First-principles data

crystal & space group & method & result \\
\hline
monoclinic BaIr(PO4)2 & #12 & r²SCAN & NN P–O separation 1.51 Å; NN Ir–O separation 1.95 Å; NN Ba–O separation 2.78 Å \\
trigonal LiSrIrF6 & #149 & r²SCAN & NN Ir–F separation 2.01 Å; NN Li–F separation 2.04 Å; NN Sr–F separation 2.42 Å \\
Sm2Fe3Si5 & P4/mnc & r²SCAN & NN Fe–Si separation 2.33 Å; NN Sm–Si separation 2.80 Å \\
monoclinic RaGa2Br8 & #12 & r²SCAN+rVV10 & NN Ga–Br separation 2.33 Å; NN Ra–Br separation 3.34 Å \\
orthorhombic CuCrHfSe4 & #74 & r²SCAN & NN Cu–Se separation 2.40 Å; NN Cr–Se separation 2.58 Å; NN Hf–Se separation 2.66 Å \\
BiPO4 & Pmn21 & r²SCAN & NN P–O separation 1.52 Å; NN Bi–O separation 2.27 Å \\
Cs3YNp2Se6 & C2/m & r²SCAN+rVV10 & NN Y–Se separation 2.90 Å; NN Np–Se separation 2.96 Å; NN Cs–Se separation 3.57 Å \\
tetragonal Cs2GeI2Cl4 & #139 & r²SCAN+rVV10 & NN Ge–Cl separation 2.33 Å; NN Ge–I separation 2.71 Å; NN Cs–Cl separation 3.69 Å \\
hexagonal SrIn6Sn4 & #187 & r²SCAN & NN In–Sn separation 3.04 Å; NN Sr–Sn separation 3.66 Å \\
monoclinic CsZnFe2Cl8 & #12 & r²SCAN+U+rVV10 & NN Fe–Cl separation 2.22 Å; NN Zn–Cl separation 2.41 Å; NN Cs–Cl separation 3.47 Å \\
tetragonal Ni2N & #123 & r²SCAN & NN Ni–N separation 1.81 Å \\
monoclinic La6SnSe3S2 & #12 & r²SCAN+rVV10 & NN La–S separation 2.95 Å; NN La–Se separation 3.01 Å; NN La–Sn separation 3.10 Å \\
orthorhombic Ti4Ru3Pt & #47 & r²SCAN & NN Ti–Ru separation 2.61 Å; NN Ti–Pt separation 2.68 Å \\
monoclinic Zr8C2N3 & #12 & r²SCAN & NN Zr–N separation 2.22 Å; NN Zr–C separation 2.28 Å \\
rhombohedral Sc4Zn3Sn & #166 & r²SCAN & NN Sc–Zn separation 2.77 Å; NN Sc–Sn separation 2.97 Å \\
Cs3Na2I3Cl2 & I4/mmm & r²SCAN+rVV10 & NN Na–Cl separation 2.75 Å; NN Na–I separation 3.01 Å; NN Cs–I separation 3.70 Å \\
rhombohedral Zr3Co8Ni & #160 & r²SCAN & NN Co–Co separation 2.38 Å; NN Zr–Co separation 2.68 Å; NN Co–Ni separation 2.70 Å \\
tetragonal BaCr2As2 & #139 & r²SCAN & NN Cr–As separation 2.53 Å; NN Ba–As separation 3.47 Å \\
orthorhombic Rb2Se3 & #36 & r²SCAN+rVV10 & NN Se–Se separation 2.39 Å; NN Rb–Se separation 3.37 Å \\
rhombohedral Rb2PbU3S8 & #160 & r²SCAN+rVV10 & NN U–S separation 2.63 Å; NN Pb–S separation 2.71 Å; NN Rb–S separation 3.14 Å \\
monoclinic C4H8N3O3P & #4 & r²SCAN+rVV10 & NN H–O separation 1.01 Å; NN H–N separation 1.02 Å; NN C–H separation 1.08 Å; NN C–N separation 1.32 Å; NN H–P separation 1.40 Å; NN P–O separation 1.51 Å \\
orthorhombic Ti2MnIr2AuGa2 & #25 & r²SCAN & NN Ti–Ir separation 2.58 Å; NN Ir–Ga separation 2.63 Å; NN Mn–Ga separation 2.64 Å; NN Ti–Mn separation 2.64 Å; NN Au–Ga separation 2.72 Å \\
orthorhombic SrRuIn4 & #63 & r²SCAN & NN Ru–In separation 2.66 Å; NN In–In separation 2.98 Å; NN Sr–In separation 3.38 Å \\
V6RhGe & Pm-3 & r²SCAN & NN V–V separation 2.35 Å; NN V–Rh separation 2.65 Å; NN V–Ge separation 2.66 Å \\